{"compound": "LaScSe3", "space_group": "Pnma", "method": "r2SCAN meta-GGA", "unit cell volume [Å³]": 494.0, "number of formula units Z": 4, "volume per atom [Å³]": 24.70}
{"compound": "barium zirconium oxide Ba3Zr2O7", "space_group": "I4/mmm, no. 139", "method": "rigid-ion Morse (force field)", "unit cell volume (Z = 2) [Å³]": 386.5}
{"compound": "cesium sodium sulfide CsNaS", "space_group": "Pnma, no. 62", "method": "HSE06 hybrid DFT", "unit cell volume [Å³]": 358.2, "number of formula units Z": 4}
{"compound": "FrLaS2", "space_group": "P63/mmc", "method": "r2SCAN meta-GGA", "unit cell volume (8 atoms) [Å³]": 269.4, "volume per atom [Å³]": 33.68}
{"compound": "VMoO5", "space_group": "P4/n", "method": "r2SCAN+rVV10", "unit cell volume (Z = 2) [Å³]": 178.4}
{"compound": "cesium lithium silver chloride Cs2LiAgCl4", "space_group": "P4mm, no. 99", "method": "MACE-MPA-0 (machine-learned potential)", "unit cell volume (8 atoms) [Å³]": 255.5}
{"compound": "intermetallic TiRhAl", "space_group": "P63/mmc, no. 194", "method": "GGA-PBEsol", "unit cell volume [Å³]": 86.54, "number of formula units Z": 2, "volume per atom [Å³]": 14.42}
{"compound": "MgZnO2", "space_group": "R-3m", "method": "HSE06 hybrid DFT", "unit cell volume (hexagonal axes) [Å³]": 114.1, "number of formula units Z": 3}